Simulation summary

MnFeRhGe [F-43m] was studied in PBEsol (remark: without LO-TO splitting), where its top zone-centre optical mode equals 251 cm^-1.
ZnZr(SO4)3 [R3c] was studied in r²SCAN (remark: has imaginary modes; without LO-TO splitting), where its top zone-centre optical mode equals 1362 cm^-1.
Within r²SCAN, orthorhombic CuMnGeS<sub>4</sub> [#74] (remark: without LO-TO splitting) is found to have a top zone-centre optical mode of 381 cm^-1.
Within PBEsol, tetragonal GeMoCSn [#115] (remark: without LO-TO splitting) is found to have a top zone-centre optical mode of 612 cm^-1.